Simulation summary

According to r2SCAN meta-GGA, GdRuGa₃ (space group Pm3̄m) has a unit-cell volume of 264.0 Å³, a number of atoms in the cell of 15 and a volume per atom of 17.60 Å³.